First-principles data

- Cs3Bi2CuS5 (P2/c, #13): r²SCANh conventional cell volume 703.6 Å³, number of formula units Z 2, volume per atom 31.98 Å³
- Cu2HgGeSe2S2 (C2): HSE06 hybrid DFT conventional cell volume 348.0 Å³, number of formula units Z 2
- SrZrBi2 (R-3m): r²SCAN+rVV10 conventional cell volume (hexagonal axes, 12 atoms) 380.4 Å³
- CaCdCu4 (F-43m, #216): DFT (PBEsol) conventional cell volume 361.0 Å³, number of formula units Z 4, volume per atom 15.04 Å³